GdPd2Ge2(103) (No. 139), outermost layer Pd, subsurface Ge by DFT (r2SCAN) -> outer atoms move out from slab middle (Pd) -0.39 Å
Ta2MnIn (No. 123), using the Hf2MnIn cell parameters by DFT (LDA) -> density of states within about 0.2 eV of the Fermi level 1.445 states/eV per atom, mean Fermi velocity 2.201 10⁵ m/s
La5Ni2Ga (No. 140) by DFT (r2SCAN) -> field gradient Vzz (Ni) -4.49 ×10²¹ V/m², field gradient's asymmetry (Ni) 0.11, quadrupole coupling size (Ni) 17.6 MHz, highest NQR line (Ni) 8.82 MHz, field gradient Vzz (Ga) -1.76 ×10²¹ V/m², field gradient's asymmetry (Ga) 0.00
PdCo2RhO6 (No. 146), R3 configuration, 50% heteroatomic pairs by CHGNet 0.3.0 (machine-learned potential) -> bulk modulus 139 GPa
Mg2Zr3Rh3 (No. 193) by DFT (r2SCAN) -> energy of formation -0.6 eV per atom
HoCu4Al8 (I4/mmm) by DFT (r2SCAN) -> volume 15 Å³ per atom
Cs2HgO2 (I4/mmm) by r2SCAN+rVV10 shifted to the HSE06 gap -> refractive index at 589 nm (across c) 1.77, refractive index at 589 nm (along c) 2.12
Sc4Ru3Sn (No. 166) by DFT (r2SCAN) -> width of hyperbolic range 0.00 eV, mean interband ε2 from 800 to 2500 nm 37
BiSb3Te6 (No. 166), substitutional lead impurity at the bismuth site (Pb_Bi) by r2SCAN+rVV10 with HSE06 band edges -> transition level above valence band (0/-1) 0.00 eV, transition level below conduction band (0/-1) 0.52 eV
Cs2SrCdCl6 (No. 225), (110) in-plane biaxial strain of -0.8% by mBEEF -> volume 33 Å³ per atom
Fe3Au8 (No. 12) by EAM (force field) -> bulk modulus 180 GPa
Sc6Zn2HgAl3 (No. 65) by PET-OMAD-S (machine-learned potential) -> energy of formation -0.5 eV per atom